Computed values

At the HSE level, monoclinic SnBi4S7 (space group Cm) (-4.5% uniaxial strain along [100], other dimensions held) shows a computed lowest direct bandgap of 0.838 eV, an E(ε) − E(0) of 9.426 meV atom⁻¹ and an applied uniaxial stress (σ > 0 for tension) of -2.542 GPa.

At the r²SCAN level, the (100) surface of LaScF6 (space group Fm-3m) (ending in F over LaScF4) shows a surface energy γ of 0.60 J/m².

According to r²SCAN, Cd2SnGeP4 (space group I-4) (+1.2% biaxial strain in the (100) plane) has a cell volume per atom of 24.2 Å³ per atom.

At the r2SCAN+SOC level, electrons in LiBaSb (space group P63/mmc) (remark: The undoped crystal's own electrons and holes change the coefficient by 10 μV/K or more up to 10¹⁸ per cm³ at 900 K, and the second set's often at heavier doping and lower temperature too. Those values hang on the gap, and on giving electrons and holes the same relaxation time. r2SCAN usually makes a gap too narrow. HSE06 gives these bands a gap of 1.04 eV) shows a maximum power factor divided by relaxation time at 300 K of 12 ×10¹⁰ W/(m K² s), a maximum power factor divided by relaxation time at 600 K of 37 ×10¹⁰ W/(m K² s) and a maximum power factor divided by relaxation time at 900 K of 63 ×10¹⁰ W/(m K² s).

At the r2SCAN+rVV10 shifted to the HSE06 gap level, monoclinic ordered Cs0.5K1.5TlCl3 (space group C2/m) shows a 589 nm refractive index for polarization 49° off the c-axis of 1.76, a refractive index nb at 589 nm of 1.76 and a n(589 nm) at 34° from the a axis of 1.77.

At the r²SCAN level, tetragonal Ni2PtGe (space group P4/mmm) shows an unscreened plasma frequency of 2.57 eV, a root-mean-square Fermi velocity of 3.00 ×10⁵ m/s, a ρλ of 23.0 ×10⁻¹⁶ Ω m², a minimum plasma energy ħω_p of 2.41 eV, an ωp,max of 2.64 eV and a ρ0λ along the best axis of 22.6 ×10⁻¹⁶ Ω m².

At the r²SCAN level, monoclinic LaAlGeO5 (space group C2/c) (remark: has imaginary modes; without LO-TO splitting) shows a highest-frequency Γ mode without LO–TO splitting of 820 1/cm.

At the AM05 level, rhombohedral ordered In0.5Ga0.5Se0.25Te0.75 (space group R3m) (-3.6% biaxial strain in the (0001) plane) shows a computed Eg of 0.00 eV.